First-principles data

According to r2SCAN, LaY2Mg3 [P4/mmm] has a reflectivity for light of wavelength 450 nm of 56 %, a reflectivity for light of wavelength 550 nm of 55 %, a reflectivity for light of wavelength 633 nm of 57 % and a reflectivity for light of wavelength 650 nm of 58 %.